{"formula": "Y2Cu3AlGe4", "sg": "P-4m2", "xc": "r2SCAN", "theoretical density [g cm⁻³]": 6.59}
{"formula": "Hf2TiN", "sg": "P63/mmc", "xc": "r2SCAN", "theoretical density [g cm⁻³]": 10.75, "average nearest-neighbour interatomic distance [angstrom]": 2.448, "lattice constant a [angstrom]": 3.156, "lattice constant c [angstrom]": 15.00, "average distance from the Ti site to its 6 nearest neighbors [angstrom]": 3.034}
{"formula": "Ni₂Rh₂O₅", "sg": "Pnma, no. 62", "xc": "r²SCAN+U", "theoretical density [g cm⁻³]": 7.30, "energy relative to competing phases [meV atom⁻¹]": 117}
{"formula": "a-Al₂₉Zr₉.₂O₆₁.₈", "xc": "r²SCAN+rVV10", "remark": "a learned potential made the glass", "mass per unit volume [g cm⁻³]": 3.83}